UB₂O₆ (space group C2/c) by r2SCAN+rVV10 → B/G ratio 1.50, speed of sound (longitudinal) 4.42 km s⁻¹, transverse speed of sound 2.63 km s⁻¹, average sound velocity 2.91 km s⁻¹, Debye temperature 373 K, theoretical minimum κL 1.0 W m-1 K-1
BeSiO₃ (space group C2/m) by r2SCAN meta-GGA → shear modulus of elasticity 160 GPa, Young's modulus of elasticity 389 GPa